DFT results

Formula; Functional; Energy change from the start [eV]
GaN: GaN with 1 F, 1 Mg and 2 H added, and 1 Ga and 1 N removed, in charge state +1, structure 1eb194; PBEsol; 0.21